First-principles data

| Compound | Symmetry | Functional | Result |
|---|---|---|---|
| C11H11ClN2O | P21 | r2SCAN+rVV10 | unit-cell volume 494.0 Å³; number of atoms in the cell 52; volume per atom 9.500 Å³ |
| Ir2MgRh | Imm2 | r2SCAN | unit-cell volume 114.2 Å³; number of formula units Z 2; volume per atom 14.28 Å³ |